Computed values

Q: What does DFT-r2SCAN give for BaZnSi3O8 (space group P-1)?
A: The C44 is 39.7 GPa, the C55 is 21.8 GPa, the C66 is 25.9 GPa, the C14 is 0.4 GPa, the C15 is 11.5 GPa and the C16 is -14.3 GPa.